Computed values

InGa3N20O56 [No. 82] by HSE06+D3 → net moment per formula unit 0.00 μB
RbCa(OH)3 [R3c] by r²SCAN+rVV10 → net moment per formula unit 0.00 μB
Zr2Nb2C3 [C2/m] by r2SCAN → net moment per formula unit 0.00 μB
Rh5W [No. 189] by r2SCAN → net moment per formula unit 0.00 μB
Al8CoFeMn2 [No. 139] by WC (remark: another spin order may be lower) → net moment per formula unit 2.60 μB
MoO3 [No. 9] by r2SCAN → net moment per formula unit 0.00 μB
AuLiC2 [No. 187] by r²SCAN+D4 → net moment per formula unit 0.00 μB
perovskite Fe4Cu3BiO12 by r²SCAN+U → net moment per formula unit 0.00 μB
CrTiTe4 [No. 12] by rev-vdW-DF2 → net moment per formula unit 2.54 μB
ZrPu3Li4S8 [No. 166] by r2SCAN → net moment per formula unit 16.0 μB
NiCoCr2Ta2 [No. 38] by r2SCAN → net moment per formula unit 1.94 μB
VMn6TlO12 [No. 12] by PBE+U (remark: another spin order may be lower) → net moment per formula unit 24.2 μB
MoNb10PdSr8Tl4O40 [No. 83] by r²SCANh → net moment per formula unit 0.00 μB
Fe2Rh4Pt3 [C2/m] by r2SCAN (remark: not the ground state) → net moment per formula unit 10.02 μB
Bi4InCuBa4 [No. 62] by r²SCAN+rVV10 → net moment per formula unit 0.00 μB
CaZrB2O6 [No. 148] by r2SCAN → net moment per formula unit 0.00 μB
Li2Fe5Si5O16 [P1] by r²SCAN+U (remark: the magnetic order is undecided) → net moment per formula unit 4.00 μB
ScCsTe4 [No. 15] by r²SCAN+rVV10 → net moment per formula unit 0.00 μB
Pu2F5 [C2/c] by r2SCAN → net moment per formula unit 0.00 μB
Ni2NaO4 [No. 6] by r2SCAN (remark: the magnetic order is undecided) → net moment per formula unit 1.00 μB
TiBi2Rb2S6 [No. 162] by r²SCAN+rVV10 → net moment per formula unit 0.00 μB
Mn2FeIrP2 [Pmc21] by r2SCAN → net moment per formula unit 0.00 μB
La3WO7 [Pnma] by HSE06 → net moment per formula unit 1.00 μB
Al8Fe4Ca [No. 139] by r2SCAN → net moment per formula unit 7.89 μB
BeCo2Zr [No. 225] by r2SCAN → net moment per formula unit 0.00 μB
AsCrF6 [No. 148] by r²SCAN50 (remark: another spin order may be lower) → net moment per formula unit 3.00 μB
Ag2Sb2MnSe6 [No. 12] by LDA+SOC (remark: another spin order may be lower) → net moment per formula unit 3.62 μB
RuSiP [No. 14] by r2SCAN → net moment per formula unit 0.00 μB
TiTe3 [P4/mmm] by PBEsol+SOC (remark: another spin order may be lower) → net moment per formula unit 1.95 μB
MnVZr2Ge2 [No. 115] by r2SCAN (remark: doubtful; other calculations of this phase find no net moment) → net moment per formula unit 1.26 μB
Hf3W2NiSi3 [Amm2] by r2SCAN → net moment per formula unit 0.00 μB
LiOH·H2O [No. 6] by r²SCAN+D4 → net moment per formula unit 0.00 μB